lithium strontium nitride LiSrN (space group No. 131) by optB86b-vdW -> crystal density 3.36 g cm⁻³
tetragonal chalcocite (Cu2S) by r2SCAN -> crystal density 6.05 g cm⁻³, energy above the convex hull of competing phases 25 meV atom⁻¹, crystal binding energy relative to isolated atoms 3.78 eV/atom; vs expt.: density 5.93 g/cm³ (tetragonal, quenched high-pressure form, specific gravity); Cu2S (phase not stated): cohesive energy 3.55 eV per atom (heats of formation)
γ-Nb4N3 (space group No. 139) by r2SCAN -> crystal density 8.25 g cm⁻³, energy above the convex hull of competing phases 77 meV atom⁻¹, crystal binding energy relative to isolated atoms 6.86 eV/atom, electronic DOS g(EF) 0.35 per eV per atom; vs expt.: NbN0.75 (alloy, tetragonal, I4/mmm): density 8.32 g/cm³ (300 K, 42.9 at.% N)
rubidium palladium platinum telluride Rb2PdPt2Te4 (space group No. 69) by r2SCAN+rVV10 -> crystal density 6.95 g cm⁻³, energy above the convex hull of competing phases 34 meV atom⁻¹, crystal binding energy relative to isolated atoms 3.83 eV/atom
anti-CdCl2-type Cs2O (space group No. 166) by vdW-DF3-opt2 -> crystal density 4.83 g cm⁻³; vs expt.: density 4.65 g/cm³
potassium iron vanadium sulfide K2FeVS4 (space group No. 93) by r2SCAN -> crystal density 2.67 g cm⁻³, crystal binding energy relative to isolated atoms 4.07 eV/atom
potassium vanadium oxide KVO2 (space group No. 122) by r2SCAN -> crystal density 3.27 g cm⁻³, crystal binding energy relative to isolated atoms 5.04 eV/atom, electronic DOS g(EF) 0.02 per eV per atom
CrMoF6 (space group P21/c) by r2SCAN+U -> crystal density 4.25 g cm⁻³, energy above the convex hull of competing phases 15 meV atom⁻¹
rubidium ruthenium oxide RbRuO3 (space group No. 221) by r2SCAN -> crystal density 6.40 g cm⁻³, energy above the convex hull of competing phases 135 meV atom⁻¹, crystal binding energy relative to isolated atoms 4.37 eV/atom
FePt3O6 (space group Cmmm) by r2SCAN+U -> crystal density 10.85 g cm⁻³, energy above the convex hull of competing phases 11 meV atom⁻¹
lithium beryllium fluoride LiBe3F7 (space group No. 146) by PBE -> crystal density 2.45 g cm⁻³, energy above the convex hull of competing phases 114 meV atom⁻¹, crystal binding energy relative to isolated atoms 5.00 eV/atom
Ta3MoB2 (space group Amm2) by r2SCAN -> crystal density 13.99 g cm⁻³, crystal binding energy relative to isolated atoms 7.63 eV/atom, electronic DOS g(EF) 0.30 per eV per atom
ilmenite-type CdGeO3 by r2SCAN -> crystal density 6.83 g cm⁻³, energy above the convex hull of competing phases 10 meV atom⁻¹, crystal binding energy relative to isolated atoms 4.33 eV/atom; vs expt.: CdGeO3 (diopside type, C2/c): density 5.7 g/cm³ (direct density measurement)
potassium copper molybdenum fluoride K2CuMoF6 (space group No. 225) by r2SCAN -> crystal density 3.91 g cm⁻³, crystal binding energy relative to isolated atoms 4.15 eV/atom
cesium copper cadmium telluride CsCuCd3Te4 (space group No. 8) by r2SCAN+rVV10 -> crystal density 5.67 g cm⁻³, crystal binding energy relative to isolated atoms 2.64 eV/atom
Cs2OsO2Cl4 (space group No. 139) by r2SCAN+rVV10 -> crystal density 4.24 g cm⁻³, energy above the convex hull of competing phases 3 meV atom⁻¹, crystal binding energy relative to isolated atoms 3.92 eV/atom
Cs2Ag2TiTe4 (space group P42/nnm) by PBE -> crystal density 5.13 g cm⁻³, crystal binding energy relative to isolated atoms 3.13 eV/atom
nickel manganese fluoride NiMnF6 (space group No. 163) by r2SCAN+U -> crystal density 4.28 g cm⁻³, energy above the convex hull of competing phases 8 meV atom⁻¹
europium palladium gold hydride Eu2Pd5AuH (space group No. 46) by r2SCAN -> crystal density 11.33 g cm⁻³, energy above the convex hull of competing phases 31 meV atom⁻¹, crystal binding energy relative to isolated atoms 3.99 eV/atom, electronic DOS g(EF) 1.15 per eV per atom
Ac2ZnTiO6 (space group Fm-3m) by r2SCAN -> crystal density 8.66 g cm⁻³, energy above the convex hull of competing phases -11 meV atom⁻¹, crystal binding energy relative to isolated atoms 6.28 eV/atom
C15 YPt2 by r2SCAN -> crystal density 14.23 g cm⁻³, crystal binding energy relative to isolated atoms 6.33 eV/atom, electronic DOS g(EF) 0.45 per eV per atom
Li-Y-Pt compound LiYPt2 (space group No. 225) by r2SCAN -> crystal density 11.29 g cm⁻³, crystal binding energy relative to isolated atoms 5.20 eV/atom, electronic DOS g(EF) 0.269 per eV per atom
Y-Cu-In compound Y2CuIn (space group No. 225) by PBE -> crystal density 6.06 g cm⁻³, energy above the convex hull of competing phases 67 meV atom⁻¹, crystal binding energy relative to isolated atoms 3.90 eV/atom, electronic DOS g(EF) 0.80 per eV per atom
LiOsBr2F4 (space group No. 87) by r2SCAN -> crystal density 4.53 g cm⁻³, crystal binding energy relative to isolated atoms 3.75 eV/atom